First-principles data

Compound	Space group	Method	Remark	Average ε$_{∞}$	Isotropically averaged refractive index n(λ → ∞)
SnPbSi$_{2}$O$_{8}$	Cmmm	PBEsol	doubtful	4.956	2.226